At the r²SCAN+rVV10 with HSE06 band edges level, B13C2 (0001) [R-3m]/BaTiO3 (100) [P4mm] (remark: this method failed a lab check: a barrier's change between two metals on one substrate) shows an n-type SBH of -0.00553 eV and a p-type SBH of 3.29 eV.
At the r²SCAN with HSE06 band edges level, RhIn on In2AsP(001) (remark: this method failed its lab check) shows an n-type SBH of -0.12 eV and a p-type SBH of 0.87 eV.
According to r²SCAN+rVV10 with HSE06 band edges, I4/mcm CuAl2(110) on P21/c As2Se3(010) (remark: this method failed a lab check: a barrier's change between two metals on one substrate) has an n-type SBH of 1.09 eV and a p-type SBH of 0.87 eV.
At the r²SCAN with hybrid band edges level, amorphous Ti0.8Tb0.2O1.38N0.35 on 4H-SiC (remark: a learned potential made the glass; this method failed a lab check: barrier for electrons; 4f levels left out) shows a band offset CBM(insulator) − CBM(semiconductor) of -0.662 eV.
At the r²SCAN with HSE06 band edges level, a Zr5Si3 contact to AlSb (110) (remark: this method failed a lab check: a barrier's change between two contacts on one III–V crystal; this method failed a lab check: a barrier's change between two nitrides or other such compounds on Si or Ge) shows an n-type SBH of 0.77 eV and a p-type SBH of 0.80 eV.
According to r²SCAN with HSE06 band edges, a Tm contact to BAs (001) (remark: this method failed a lab check: a barrier's change between two contacts on one III–V crystal; this method failed a lab check: a barrier's change between two nitrides or other such compounds on Si or Ge; 4f levels left out) has an n-type SBH of 0.986 eV and a p-type SBH of 0.775 eV.
According to r²SCAN+rVV10 with HSE06 band edges, Ca (111) [Fm-3m]/Zn3Mo2O9 (001) [P2_1/m] (remark: this method failed a lab check: a barrier's change between two metals on one substrate) has an n-type SBH of 0.595 eV and a p-type SBH of 3.81 eV.
At the r²SCAN+rVV10 with HSE06 band edges level, AuSn4 (001) [Ccce]/TiS2 (0001) [P-3m1] (remark: this method failed a lab check: a barrier's change between two metals on one substrate) shows an n-type SBH of 0.26 eV and a p-type SBH of 0.35 eV.
According to r²SCAN+rVV10 with HSE06 band edges, CuMnAs (001) [P4/nmm]/NaBr (100) [Fm-3m] (remark: this method failed a lab check: a barrier's change between two metals on one substrate) has an n-type SBH of 1.74 eV and a p-type SBH of 3.60 eV.
At the r²SCAN+rVV10 with HSE06 band edges level, Pbam Ru5Si3(010) on Fm-3m RbF(100) (remark: this method failed a lab check: a barrier's change between two metals on one substrate) shows an n-type SBH of 2.23 eV and a p-type SBH of 5.51 eV.
According to r²SCAN+rVV10 with HSE06 band edges, PdSb2 (100) [Pa-3]/SrPo (100) [Fm-3m] (remark: this method failed a lab check: a barrier's change between two metals on one substrate) has an n-type SBH of 1.52 eV and a p-type SBH of -0.03 eV.
At the r²SCAN with HSE06 band edges level, a Zr contact to CdTe (110) (remark: this method failed a lab check: a barrier's change between two contacts on one III–V crystal; this method failed a lab check: a barrier's change between two nitrides or other such compounds on Si or Ge) shows an n-type SBH of -0.04 eV and a p-type SBH of 1.28 eV.
At the r²SCAN+rVV10 with HSE06 band edges level, Fm-3m Pt(100) on P42/m La2Pd2O5(100), fit 2 (remark: this method failed a lab check: a barrier's change between two metals on one substrate) shows an n-type SBH of 1.29 eV and a p-type SBH of 1.57 eV.
At the r²SCAN with HSE06 band edges level, a PtSi contact to Si (001), with segregated Mg (remark: this method failed its lab check) shows an n-type SBH of 0.61 eV and a p-type SBH of 0.51 eV.
At the r²SCAN+rVV10 with HSE06 band edges level, Sc (0001) on LaScO3 (001) shows an n-type SBH of 1.12 eV.
According to r²SCAN+rVV10 with HSE06 band edges, NiAs (10-11) [P6_3/mmc]/InS (100) [Pnnm] (remark: this method failed a lab check: a barrier's change between two metals on one substrate) has an n-type SBH of 0.0555 eV and a p-type SBH of 1.83 eV.
At the r²SCAN with HSE06 band edges level, a Ti3Rh5 contact to Ge (110) (remark: this method failed its lab check) shows an n-type SBH of 0.54 eV and a p-type SBH of 0.11 eV.
At the r²SCAN+rVV10 with HSE06 band edges level, Zr3Al3C5 (0001) [P6_3/mmc]/BAs (110) [F-43m], coincidence cell 3 (remark: this method failed a lab check: a barrier's change between two metals on one substrate) shows an n-type SBH of 1.50 eV and a p-type SBH of 0.257 eV.
According to r²SCAN with hybrid band edges, a-Si0.7Hf0.3O1.71N0.19 in contact with Si (remark: a learned potential made the glass; this method failed its lab check) has a band offset CBM(insulator) − CBM(semiconductor) of 2.435 eV and a band offset VBM(semiconductor) − VBM(insulator) of 4.039 eV.
According to r²SCAN+rVV10 with HSE06 band edges, PdCoO2 (01-12) [R-3m]/GaN (0001)A [P6_3mc] (remark: this method failed a lab check: a barrier's change between two metals on one substrate) has an n-type SBH of 1.18 eV and a p-type SBH of 2.02 eV.
At the r²SCAN with HSE06 band edges level, Hf5Ge3 on AlP(001) (remark: this method failed its lab check) shows an n-type SBH of 0.50 eV and a p-type SBH of 1.76 eV.
According to r²SCAN+rVV10 with HSE06 band edges, YSb (100) [Fm-3m]/SnO (001) [P4/nmm] (remark: this method failed a lab check: a barrier's change between two metals on one substrate) has an n-type SBH of -0.15 eV and a p-type SBH of 0.39 eV.
According to r²SCAN+rVV10 with HSE06 band edges, the monolayer TiS3/TiN (100) interface (remark: this method failed a lab check: a barrier's change between two contacts, against spectra) has an n-type SBH of 0.0632 eV and a p-type SBH of 1.05 eV.
At the r²SCAN level, Se substituting for As at the TiN(001)/In0.5Ga0.5As(001) interface (1.44×10¹⁴ per cm²) (remark: the Fermi level reaches a band edge; an idealized interface; this method failed its lab check on Si and Ge) shows a barrier height for electrons (ΦB,n) of -0.10 eV and a p-type Schottky barrier height of 0.39 eV.